compound  symmetry  system  functional  smaller of the magnetic-ion shares of the valence and conduction band edge states in DMFT, taken as 0 when no gap exists or a wide band sets it [%]
Fe3PdSb4  P63/mmc  double counting: fixed, bands: r2scan, kelvin: 600  r2SCAN+DMFT at 600 K with a fixed double counting  0.00
ThTcCo  Imma  double counting: fixed, kelvin: 600  PBEsol+DMFT at 600 K with a fixed double counting  0.00
TiCrAs  P-62m  double counting: fixed, kelvin: 600  PBEsol+DMFT at 600 K with a fixed double counting  0.00
NbRh3Bi12  R-3  double counting: fixed, bands: r2scan, kelvin: 600  r2SCAN+DMFT at 600 K with a fixed double counting  0.00
Sc3NbFe6Al2  P3m1  double counting: fixed, bands: pbesol, kelvin: 600  PBEsol+DMFT at 600 K with a fixed double counting  0.00
MnNi4Al6  Immm  double counting: fixed, bands: pbesol, kelvin: 600  PBEsol+DMFT at 600 K with a fixed double counting  0.00